First-principles data

When a neutral V_Au center (site 1 of 3) in Sr2Au4Ge3As (#115) (cell size N_atoms = 30) is calculated with DFT-PBEsol, the electronic density of states near the Fermi level (within about 0.4 eV) is 0.398 states/eV per atom.